Calculated properties

Formula	Space group	Functional	Constant-volume heat capacity at 298 K (r2SCAN, harmonic approximation) [J/(mol K)]
CsScMo2O8	P-3m1	r2SCAN, harmonic, at constant volume	228
Au3GaAl8	Pm-3m	r2SCAN, harmonic, at constant volume	271
Bi2MgSnO6	P2_1/c, monoclinic	r2SCAN, harmonic, at constant volume	205
B6Sb	R-3m, rhombohedral	r2SCAN+rVV10, harmonic, at constant volume	91.7